{"formula": "cubic TaNi2Sn", "sg": "Fm-3m", "xc": "LDA", "lowest optical phonon at the zone centre (negative if imaginary) [cm⁻¹]": 130.4}
{"formula": "tetragonal Be2SnGeP4", "sg": "I-4", "case": "n-type conduction", "xc": "r2SCAN with spin–orbit coupling", "highest power factor over relaxation time (with a coefficient of at least 100 microvolt per K, 300 K) [×10¹⁰ W/(m K² s)]": 5.9, "highest power factor over relaxation time (with a coefficient of at least 100 microvolt per K, 600 K) [×10¹⁰ W/(m K² s)]": 25}